Calculated properties

* Ge4Sb2BrI [Cm]: PET-MAD-S 1.6 (machine-learned potential) conventional cell volume 445.8 Å³, number of atoms in the cell 16
* intermetallic TiWRu2 [P4/mmm]: WC conventional cell volume (Z = 1) 57.62 Å³, volume per atom 14.41 Å³